Computed values

Y2ScIn2 (space group P4/mbm)
functional: r2SCAN
energy above the hull (EAH): 40 meV atom⁻¹
cohesive energy of the solid: 3.94 eV per atom
N(E_F): 0.71 per eV per atom
γ_bare: 8.40 mJ/(mol K²)
theoretical density: 5.48 g/cm³